* PbNiScLi (F-43m): r2SCAN unit cell volume 260.0 Å³, number of atoms in the cell 16
* AuNb4C3 (P63/mmc): r2SCAN unit cell volume (Z = 2) 210.1 Å³